Computed values

r2SCAN run on intermetallic SrMg11Zn (C2/m) finished: volume of the conventional unit cell = 619.1 Å³, number of atoms in the cell = 26
r2SCAN+rVV10 run on Tl3Mo2Cl9 (R3m) finished: volume of the conventional unit cell (hexagonal axes, Z = 3) = 1066 Å³
PBEsol run on B2 RuAl finished: volume of the conventional unit cell = 26.37 Å³, number of formula units Z = 1
SevenNet-0 (machine-learned potential) run on intermetallic Nb2V4MoMn (Cmmm) finished: volume of the conventional unit cell (Z = 2) = 232.4 Å³, volume per atom = 14.52 Å³